Calculated properties

1. C14H8N6O4Pb (P2_12_12): r2SCAN+rVV10 shifted to the HSE06 gap long-wavelength refractive index 1.99, high-frequency dielectric constant 3.95, RI at 589 nm 2.09, zero-frequency electronic birefringence Δn(0) 0.398, Δn(589 nm) 0.474, ν_d 11
2. AgRbSe3U (Cmcm): r2SCAN+rVV10 shifted to the HSE06 gap long-wavelength refractive index 2.40, high-frequency dielectric constant 5.75, RI at 589 nm 2.64, zero-frequency electronic birefringence Δn(0) 0.268, Δn(589 nm) 0.466, direct absorption edge (α = 1 μm⁻¹) 2.22 eV
3. K6O5Pb2 (P-1): r2SCAN shifted to the HSE06 gap long-wavelength refractive index 1.89, high-frequency dielectric constant 3.57, RI at 589 nm 1.99, zero-frequency electronic birefringence Δn(0) 0.055, Δn(589 nm) 0.069, ν_d 10
4. MnPuS3Tl (P2_1/m): r2SCAN+rVV10 shifted to the HSE06 gap long-wavelength refractive index 2.41, high-frequency dielectric constant 5.80, RI at 589 nm 2.57, zero-frequency electronic birefringence Δn(0) 0.222, Δn(589 nm) 0.319, direct absorption edge (α = 1 μm⁻¹) 2.53 eV
5. AuSeTl (Pmma): r2SCAN+rVV10 shifted to the HSE06 gap long-wavelength refractive index 3.53, high-frequency dielectric constant 12.4, RI at 589 nm 4.26, zero-frequency electronic birefringence Δn(0) 0.141, Δn(589 nm) 0.521, direct absorption edge (α = 1 μm⁻¹) 1.15 eV
6. Ca12Bi4PN3 (Im-3m): r2SCAN shifted to the HSE06 gap with spin–orbit coupling long-wavelength refractive index 3.25, high-frequency dielectric constant 10.6, RI at 589 nm 3.39, direct absorption edge (α = 1 μm⁻¹) 0.62 eV, calculated absorption onset relative to the band gap 0.03 eV, direct absorption edge (α = 10 μm⁻¹) 1.63 eV
7. Ba2BiGaO (P2_1/m): r2SCAN+rVV10 shifted to the HSE06 gap long-wavelength refractive index 3.36, high-frequency dielectric constant 11.3, RI at 589 nm 3.70, zero-frequency electronic birefringence Δn(0) 0.754, Δn(589 nm) 1.527, direct absorption edge (α = 1 μm⁻¹) 0.64 eV
8. Br6KTiTl2 (P-1): r2SCAN+U+rVV10 shifted to the HSE06 gap long-wavelength refractive index 1.97, high-frequency dielectric constant 3.88, RI at 589 nm 2.05, zero-frequency electronic birefringence Δn(0) 0.026, Δn(589 nm) 0.034, direct absorption edge (α = 1 μm⁻¹) 3.51 eV
9. CrMg6N5 (P6_3/mcm): r2SCAN shifted to the HSE06 gap long-wavelength refractive index 2.25, high-frequency dielectric constant 5.08, RI at 589 nm 2.44, zero-frequency electronic birefringence Δn(0) 0.077, Δn(589 nm) 0.243, direct absorption edge (α = 1 μm⁻¹) 2.25 eV
10. NaCuScCl5 (C2/c): r2SCAN shifted to the HSE06 gap long-wavelength refractive index 1.84, high-frequency dielectric constant 3.38, RI at 589 nm 1.91, zero-frequency electronic birefringence Δn(0) 0.084, Δn(589 nm) 0.118, ν_d 13
11. BaPb3Cl8 (I4/mmm): r2SCAN shifted to the HSE06 gap with spin–orbit coupling long-wavelength refractive index 2.02, high-frequency dielectric constant 4.08, RI at 589 nm 2.09, zero-frequency electronic birefringence Δn(0) 0.001, Δn(589 nm) 0.001, ν_d 20
12. Al2SeTe2 (Imm2): r2SCAN+rVV10 shifted to the HSE06 gap long-wavelength refractive index 2.55, high-frequency dielectric constant 6.52, RI at 589 nm 2.74, zero-frequency electronic birefringence Δn(0) 0.016, Δn(589 nm) 0.019, direct absorption edge (α = 1 μm⁻¹) 3.04 eV
13. CrF6Ir (R-3): r2SCAN+U shifted to the HSE06 gap long-wavelength refractive index 1.78, high-frequency dielectric constant 3.18, RI at 589 nm 1.83, zero-frequency electronic birefringence Δn(0) 0.032, Δn(589 nm) 0.040, ν_d 19
14. K2Na2NpO4 (C2/m): r2SCAN shifted to the HSE06 gap long-wavelength refractive index 1.74, high-frequency dielectric constant 3.04, RI at 589 nm 1.81, zero-frequency electronic birefringence Δn(0) 0.095, Δn(589 nm) 0.128, direct absorption edge (α = 1 μm⁻¹) 2.38 eV
15. Cu2(NO3)4·5H2O (C2/c): r2SCAN+rVV10 shifted to the HSE06 gap long-wavelength refractive index 1.62, high-frequency dielectric constant 2.61, RI at 589 nm 1.63, zero-frequency electronic birefringence Δn(0) 0.276, Δn(589 nm) 0.293, ν_d 47
16. CuAl5Te8 (P-42m): r2SCAN+rVV10 shifted to the HSE06 gap long-wavelength refractive index 2.76, high-frequency dielectric constant 7.62, RI at 589 nm 3.10, zero-frequency electronic birefringence Δn(0) 0.078, Δn(589 nm) 0.138, direct absorption edge (α = 1 μm⁻¹) 2.09 eV
17. C10H12O8 (P-1): r2SCAN+rVV10 shifted to the HSE06 gap long-wavelength refractive index 1.61, high-frequency dielectric constant 2.59, RI at 589 nm 1.63, zero-frequency electronic birefringence Δn(0) 0.133, Δn(589 nm) 0.152, ν_d 35
18. CoAl2F9 (C2/m): r2SCAN+U shifted to the HSE06 gap long-wavelength refractive index 1.43, high-frequency dielectric constant 2.05, RI at 589 nm 1.45, zero-frequency electronic birefringence Δn(0) 0.028, Δn(589 nm) 0.033, ν_d 32
19. O24Sb3V7 (P1): r2SCAN+U shifted to the HSE06 gap long-wavelength refractive index 1.97, high-frequency dielectric constant 3.86, RI at 589 nm 2.07, zero-frequency electronic birefringence Δn(0) 0.015, Δn(589 nm) 0.024, direct absorption edge (α = 1 μm⁻¹) 2.37 eV
20. Br6Li2Mn (P-31m): r2SCAN+U+rVV10 shifted to the HSE06 gap long-wavelength refractive index 2.45, high-frequency dielectric constant 5.98, RI at 589 nm 2.32, zero-frequency electronic birefringence Δn(0) 0.167, Δn(589 nm) 0.209, direct absorption edge (α = 1 μm⁻¹) 1.36 eV
21. Mg3Sb2 (Fdd2): r2SCAN+rVV10 shifted to the HSE06 gap long-wavelength refractive index 3.31, high-frequency dielectric constant 11.0, RI at 589 nm 4.17, zero-frequency electronic birefringence Δn(0) 0.441, Δn(589 nm) 0.673, direct absorption edge (α = 1 μm⁻¹) 1.30 eV
22. O8PtRb3Tl3 (R-3m): r2SCAN shifted to the HSE06 gap long-wavelength refractive index 2.18, high-frequency dielectric constant 4.74, RI at 589 nm 2.32, zero-frequency electronic birefringence Δn(0) 0.290, Δn(589 nm) 0.383, direct absorption edge (α = 1 μm⁻¹) 2.80 eV
23. Cd6GeO8 (Fm-3m): r2SCAN shifted to the HSE06 gap long-wavelength refractive index 2.10, high-frequency dielectric constant 4.41, RI at 589 nm 2.20, direct absorption edge (α = 1 μm⁻¹) 2.87 eV, calculated absorption onset relative to the band gap 1.44 eV, direct absorption edge (α = 10 μm⁻¹) 3.45 eV
24. Ag2HgSeSiTe3 (Cm): r2SCAN+rVV10 shifted to the HSE06 gap long-wavelength refractive index 3.12, high-frequency dielectric constant 9.76, RI at 589 nm 3.44, zero-frequency electronic birefringence Δn(0) 0.410, Δn(589 nm) 0.171, direct absorption edge (α = 1 μm⁻¹) 0.99 eV